Co2PtNiAl2(110) surface in P4mm, d_slab = 7.9 Å
functional: DFT (PBEsol)
total magnetic moment per atom: 0.25 μB/atom

HfNH in F-43m
functional: DFT (r2SCAN)
Poisson's ratio (Hill): 0.276
polycrystalline longitudinal sound velocity: 5.940 km/s
transverse elastic wave velocity in the polycrystal: 3.302 km/s
elastic Debye temperature θD: 507.5 K

ordered MoSe0.5S1.5 in P-6m2
functional: r2SCAN+rVV10
basal-plane hole effective mass: 0.73 m0
c-axis hole mass mh,c: 1.1 m0

GeSb in Pmna
functional: N12
cell volume per atom: 22.9 Å3/atom

trirutile V2WO6(110) surface, terminated by 3 O over V4W2O6, from the bulk band edges
functional: r2SCAN+U
surface electron affinity χ: 5.12 eV

K2Mg2Ge2O7 in P-31m
functional: DFT (r2SCAN)
EFG tensor eigenvalue Vzz for K: -4.68 ×10²¹ V/m²
asymmetry parameter η of the K EFG tensor: 0.00
K quadrupolar coupling magnitude: 6.83 MHz
highest K NQR frequency: 3.41 MHz
EFG tensor eigenvalue Vzz for Mg: 0.09 ×10²¹ V/m²
asymmetry parameter η of the Mg EFG tensor: 0.00

LiY2Ir in Fm-3m
functional: DFT (r2SCAN)
lightness (L*): 67
colour parameter a*: 5
CIE b*: 5
C*ab: 7

Zr2PtIn in P4/mmm
functional: DFT (r2SCAN)
DOS at EF with SOC: 0.70 per eV per atom

Sc4Ti3O12 in P-1
functional: DFT (r2SCAN)
electron effective mass along a direction 5° from [1−10]: 5.1 m0
electron effective mass along a direction 7° from [110]: 8.1 m0
me* (3° from c*): 27 m0

PdB2O4 in I-42d, Ge on B's site, site 8d at 1.0 0.25 0.12
functional: r2SCAN with HSE06 band edges
remark: further charges may be stable
zero-phonon line (ZPL) for hole capture at q = 0: 1.97 eV
structural relaxation energy after a defect of charge 0 captures a hole: 0.55 eV
average phonon energy for hole capture in charge state 0: 91 meV
lower limit of the Huang-Rhys parameter for hole capture at q = 0: 6.0
classical barrier height Eb for nonradiative h⁺ capture at q = 0: 0.92 eV
Eem (radiative h⁺ capture, initial charge 0): 1.42 eV

RhCo6Pt in P-6m2
functional: hybrid DFT (HSE06)
formation energy: -0.20 eV per atom

LiGeBO4 in I-4, Al_{Ge}
functional: r2SCAN with HSE06 band edges
remark: further charges may be stable
full width at half maximum of the emission band at 300 K for electron capture at charge 0: 0.88 eV